Crystal	Space group	System	Method	Result
tetragonal MgCuO2	P-4m2, no. 115	-	MACE-MPA-0 (machine-learned potential)	cell volume per atom 10.8 Å^3/atom
Hg2GeO4	Fddd	-	DFT (PBE)	theoretical density 7.79 g/cm³; E_compound − E_competing phases 1 meV atom⁻¹; E_coh per atom 3.24 eV per atom
tetragonal Pd5TlP	P4/mmm, no. 123	-	DFT (PBEsol)	phonon-limited electrical resistivity at 300 K in the lowest-resistivity direction 8.68 μΩ-cm; ratio of the largest to the smallest principal resistivity 1.80; phonon contribution to the electrical resistivity at 77 K (Ziman formula) 2.20 μΩ-cm; phonon-limited (1/ρ)(dρ/dT) at T = 300 K 0.36 % per K; Drude relaxation time at 300 K 37.1 fs; unscreened plasma energy ħω_p calculated with the PBEsol functional 3.27 eV
tetragonal MgCo2Ni2Ga3	P4/mmm, no. 123	-	r2SCAN meta-GGA	heat of formation -0.23 eV per atom
trigonal Na3LiSc2O4F2	P3m1, no. 156	-	BEEF-vdW	net magnetization 0.00 Bohr magnetons per atom
trigonal Hg2Zn2SeSTe2	P3m1, no. 156	1/1 SL	SevenNet-0 (machine-learned potential)	heat of formation -0.37 eV per atom
orthorhombic K2Zn2BiP	Pmm2, no. 25	-	HSE06 with spin-orbit coupling	HSE06 band gap including spin-orbit coupling 0.00 eV
trigonal Ga2Cu	P-3m1, no. 164	-	DFT-LDA	electronic density of states near the Fermi level (within about 0.2 eV) 0.266 states/eV per atom; ⟨vF⟩ 10.93 10⁵ m/s
rhombohedral Hf8Hg5C7	R-3m, no. 166	-	r2SCAN+rVV10	theoretical density 13.56 g/cm³; E_compound − E_competing phases 7 meV atom⁻¹; E_coh per atom 6.38 eV per atom; density of states at the Fermi level 0.38 per eV per atom
α-elemental tin	-	-	r2SCAN+SOC	electronic density of states near the Fermi level (within about 0.2 eV) 0.039 states/eV per atom
rhombohedral CaMgSn2O6	R3, no. 146	-	r2SCAN meta-GGA	ε_elec from r2SCAN 3.62
tetragonal GdZnSi	I-4m2, no. 119	-	r2SCAN meta-GGA	cell volume per atom 20.0 Å^3/atom
UPd2Si2	I4/mmm	-	DFT (PBE)	heat of formation -0.63 eV per atom
monoclinic KSbSe2	C2/c, no. 15	-	DFT (PBE)	heat of formation -0.72 eV per atom
matlockite-type barium hydride chloride	-	-	vdW-DF-cx	net magnetization 0.00 Bohr magnetons per atom
rhombohedral distrontium nitride (Sr2N)	R-3m, no. 166	in the unit cell of Ca2N	r2SCAN+SOC	electronic density of states near the Fermi level (within about 0.2 eV) 0.311 states/eV per atom; ⟨vF⟩ 4.680 10⁵ m/s